crystal	symmetry	functional	result
Rh$_3$Hf$_2$Ca	P4/mmm	r2SCAN	states at Fermi level with spin-orbit coupling 0.52 per eV per atom; cohesive energy with spin-orbit coupling 5.83 eV/atom
Au$_2$CuPd$_2$	C2/m	r2SCAN	states at Fermi level with spin-orbit coupling 0.34 per eV per atom